Simulation summary

the PdAl phase was studied in r²SCAN, where its relative volume of formation equals -6.68 %, its formation enthalpy ΔH$_{f}$ equals -180.2 kJ/mol, its energy above competing phases equals -19.4 kJ/mol, its Young's modulus E equals 191 GPa, its bulk elastic modulus equals 165 GPa and its modulus of rigidity equals 73 GPa.
tetragonal Al1 Ga1 Mg1 O4 in P4$_{1}$22 was studied in r²SCAN, harmonic, at constant volume, where its r2SCAN harmonic phonon heat capacity at 298 K equals 119.7 J/(mol K).